glassy Ge33.33O66.67, Sb(Ge), ⟨…⟩ over sites by HSE06 (remark: this method failed its lab check; a learned potential made the glass) -> U_eff = E(q+1) + E(q−1) − 2E(q) at q = 0 -0.11 eV